Simulation summary

When La4Sn5Si2 (space group #10) is calculated with DFT-r2SCAN, the volume-normalized absorption cross section of a small nanosphere in water (400–700 nm) is 16 μm²/μm³ and the volume-normalized absorption cross section of a small nanosphere in water (700–1350 nm) is 5.4 μm²/μm³. When Mg3Rh5 (space group #65) is calculated with DFT-r2SCAN, the net magnetic moment μ is 0.00 μB per atom. We ran DFT-r2SCAN on Sr21La6O26 (space group #225) and found that its volumetric mass density is 5.54 g cm⁻³, its E_hull (compound itself excluded from the hull) is 68 meV/atom, its crystal binding energy relative to isolated atoms is 5.43 eV atom⁻¹ and its D(E_F) is 0.04 per eV per atom. When Cs2SeCl4Br2 (space group #139) is calculated with DFT-r2SCAN, the electron effective mass m* is 0.58 m_0.